Simulation summary

Calculations on ZrPtP [P-6m2] (element: Pt) with r2SCAN, with a core hole yield a mean Pt 4f7/2 BE (with core hole) of 72.76 eV and a range of Pt 4f7/2 core-level binding energies across sites of 0.00 eV.